DFT results

Ta8Pd in I4/mmm / EAM (force field) / cell volume: 323.0 Å³ / number of atoms in the cell: 18 / volume per atom: 17.94 Å³
TaNbC2 in P4/mmm, #123 / PET-MAD-S 1.6 (machine-learned potential) / cell volume V: 44.82 Å³ / number of formula units Z: 1
α-B2O3 / DFT-r2SCAN / unit cell volume (Z = 3): 136.7 Å³
Y2Ag2Cd3 in C2/m, #12 / DFT-HSE06 / volume of the conventional unit cell (Z = 2): 322.3 Å³ / volume per atom: 23.02 Å³
bixbyite In2O3 in Ia-3 / rev-vdW-DF2 / cell volume V: 1068 Å³ / number of atoms in the cell: 80 / volume per atom: 13.35 Å³
Na2Ti2As2O in I4/mmm, #139 / SCAN / unit-cell volume: 248.8 Å³ / number of atoms in the cell: 14 / volume per atom: 17.77 Å³
Nb2CN in P3m1 / DFT-r2SCAN / unit-cell volume (8 atoms): 89.66 Å³
Tl2InSbS4 in I-42m, #121 / PET-MAD-S 1.6 (machine-learned potential) / unit cell volume (16 atoms): 455.5 Å³
LiGaI4 in P-4m2 / rev-vdW-DF2 / unit-cell volume: 207.8 Å³ / number of formula units Z: 1 / volume per atom: 34.63 Å³
KZnCoH6 in P312, #149 / HSEsol / unit cell volume: 94.43 Å³ / number of formula units Z: 1
Mg2Sc2Pd in I4/mmm / optB88-vdW / cell volume: 210.9 Å³ / number of atoms in the cell: 10
Y2PdAg in P4/mmm / MACE-MPA-0 (machine-learned potential) / unit cell volume: 92.54 Å³ / number of atoms in the cell: 4